With r²SCAN, we obtain for the aluminum selenide Al2Se3 in Cc, no. 9 a theoretical electronic band gap Eg in the nonpolar reference state of 2.65 eV.
Calculations on LaSiBO5 stillwellite in P31, no. 144 with r²SCAN yield a theoretical electronic band gap Eg in the nonpolar reference state of 5.02 eV.
With r²SCAN, we obtain for the strontium bismuth platinum oxide SrBi2PtO6 in R3, no. 146 a theoretical electronic band gap Eg in the nonpolar reference state of 2.16 eV.
Calculations on CdV2O10P2 in Fdd2, no. 43 with r2SCAN+U yield a theoretical electronic band gap Eg in the nonpolar reference state of 1.01 eV.